First-principles data

Zr3Cd3Cu2 [P-62m] was studied in HSE06, where its unit-cell volume equals 154.5 Å³ and its number of formula units Z equals 1.

rhombohedral AgLiF₂ [R3̄m, rhombohedral] was studied in SevenNet-0 (machine-learned potential), where its unit-cell volume (hexagonal axes, 12 atoms) equals 153.2 Å³.

Within r2SCAN+rVV10, monoclinic In₂Mg₃Sc₃ [Pm, monoclinic] is found to have a unit-cell volume of 176.3 Å³, a number of atoms in the cell of 8 and a volume per atom of 22.04 Å³.

Within r2SCAN+rVV10, orthorhombic Bi₂Rh₃La₂ [Pmmn, orthorhombic] is found to have a unit-cell volume (Z = 2) of 334.7 Å³ and a volume per atom of 23.91 Å³.

Within LDA, orthorhombic Hf₂CaSnO₆ [Amm2, orthorhombic] is found to have a unit-cell volume (Z = 2) of 269.4 Å³ and a volume per atom of 13.47 Å³.

tetragonal Ga₆Ir₄Y [I4̄2m, tetragonal] was studied in PET-OMAD-S (machine-learned potential), where its unit-cell volume (Z = 2) equals 389.3 Å³.

Within LDA, ZrSnS4 [P-3m1] is found to have a unit-cell volume (Z = 1) of 127.6 Å³ and a volume per atom of 21.27 Å³.

Within r2SCAN, hexagonal AlZnY [P6₃/mmc, hexagonal] is found to have a unit-cell volume of 124.0 Å³ and a number of formula units Z of 2.

rhombohedral BiSbSeTe₂ [R3m, rhombohedral] was studied in PET-OMat-S+D3(BJ) (machine-learned potential), where its unit-cell volume (hexagonal axes, Z = 6) equals 925.5 Å³.

Ca2CoPt3 [R-3m] was studied in MACE-MPA-0 (machine-learned potential) (remark: not the ground state), where its unit-cell volume (hexagonal axes) equals 328.3 Å³, its number of formula units Z equals 3 and its volume per atom equals 18.24 Å³.

monoclinic WNiO₄ [P2/c, monoclinic] was studied in vdW-DF3-opt2, where its unit-cell volume (Z = 2) equals 126.6 Å³.

cubic ReRb₃H₆ [Fm3̄m, cubic] was studied in SCAN+rVV10, where its unit-cell volume (Z = 4) equals 679.2 Å³ and its volume per atom equals 16.98 Å³.

Within PBEsol, monoclinic CuNiY₂ [P2₁/m, monoclinic] is found to have a unit-cell volume of 160.0 Å³ and a number of formula units Z of 2.

orthorhombic AlAu [Pnma, orthorhombic] was studied in LDA, where its unit-cell volume equals 133.7 Å³ and its number of atoms in the cell equals 8.

Within r2SCAN, enargite Cu₃AsS₄ is found to have a unit-cell volume (16 atoms) of 289.4 Å³.

Within LDA, tetragonal SnSi₂C₃ [I4̄m2, tetragonal] is found to have a unit-cell volume of 139.6 Å³ and a number of formula units Z of 2.